First-principles data

KGaSi2O6 in C2 by r²SCAN -> unit-cell volume (40 atoms) 614.8 Å³
PdSeCl in P-1 by r2SCAN+rVV10 -> unit-cell volume 132.2 Å³, number of formula units Z 2
Pb2HfTiO6 in P4mm by r²SCAN -> unit-cell volume 135.7 Å³, number of formula units Z 1
CuAlSeS in Pm by r2SCAN+D4 -> unit-cell volume (Z = 2) 190.6 Å³
Rb3IO4 in Imm2 by r²SCAN -> unit-cell volume 348.5 Å³, number of atoms in the cell 16
SrGeAs2O8 in C2/m by GGA-PBEsol -> unit-cell volume 315.2 Å³, number of formula units Z 2
ScAu2Si in Cmcm by PET-MAD-S 1.6 (machine-learned potential) -> unit-cell volume 280.4 Å³, number of formula units Z 4
La16TbIr15O48 in P1 by r2SCANh -> unit-cell volume (80 atoms) 1026 Å³
CsRb4I5 in Immm by r2SCAN+rVV10 -> unit-cell volume 1006 Å³, number of formula units Z 2
PbAs2Te4 in R-3m by rVV10 -> unit-cell volume (hexagonal axes) 654.5 Å³, number of atoms in the cell 21
Al2CsAgO4 in P-6m2 by r2SCAN+D4 -> unit-cell volume 104.0 Å³, number of formula units Z 1, volume per atom 12.99 Å³
ScCr2As2 in Cmcm by r2SCAN+rVV10 -> unit-cell volume 343.0 Å³, number of atoms in the cell 20, volume per atom 17.15 Å³